Simulation summary

1. trigonal TaMo₂Se₂Te₄ [P3m1, #156]: LDA density of electronic states g(E) within roughly 0.2 eV on either side of the Fermi level 0.416 states/eV per atom
2. trigonal ordered K₀.₅Li₀.₅AlI₄ [P3̄, #147]: r2SCAN+rVV10 volume per atom 38.5 Å3/atom
3. BaAs2O6 [P-31m], at 300 K: r²SCAN phononic part of the thermal conductivity for heat flow along the crystallographic a axis 14 W/(m·K), κ_lat (b axis) 14 W/(m·K), lattice part of the thermal conductivity along c 5.3 W/(m·K)
4. GdAt3 [R-3]: r2SCAN+rVV10 energy separation to the next valence band of the same spin 0.00 eV
5. monoclinic As₂Se₂S [P2₁, #4]: r2SCAN+rVV10 magnetic moment 0.00 μB/atom
6. triclinic TiAgF₆ [P1̄, #2], +0.5% (001) biaxial strain: MACE-MPA-0 (machine-learned potential) minimum optical phonon frequency ω_min at the Γ point (imaginary modes negative) 41.06 cm^-1
7. monoclinic RhPd₃Sb₂ [C2/m, #12]: r²SCAN plasma energy ħω_p 3.81 eV, square root of the mean-square Fermi velocity 3.90 ×10⁵ m/s, λ × ρ0 15.3 ×10⁻¹⁶ Ω m², minimum unscreened plasma frequency 3.22 eV, highest plasma frequency ωp in any direction 4.38 eV, resistivity × MFP along the best axis 11.7 ×10⁻¹⁶ Ω m²
8. GaAlTeS [P3m1]: r2SCAN+rVV10 elastic tensor component C11 96.9 GPa, elastic tensor component C12 25.2 GPa, elastic tensor component C13 10.9 GPa, elastic tensor component C33 27.0 GPa, elastic tensor component C44 7.7 GPa, elastic tensor component C14 4.5 GPa
9. orthorhombic BaCl₂(100)/orthorhombic PbCl₂(100) stack, lattice match 2: r2SCAN+rVV10 ideal work of separation (W_sep) 0.816 J/m2, smallest cross-interface atomic separation 3.07 angstrom, interface dipole Δ -0.529 eV
10. monoclinic ordered HgSnSb₀.₅P₁.₅ [C2, #5]: r2SCAN+rVV10 incompressibility 60 GPa
11. orthorhombic Ca₂MgSbAs [Cmc2₁, #36]: r2SCAN and r2SCAN+rVV10 largest component of the Pockels tensor 1.28 pm/V, maximum electro-optic figure of merit n³r 30.8 pm/V, largest electro-optic n³r normalised to the permittivity along the field 2.09 pm/V
12. 1L-YOI/1L-WTeSe: r2SCAN+rVV10 interface binding energy 13.5 meV/Å², interlayer distance 3.69 angstrom, interface dipole Δ -0.0805 eV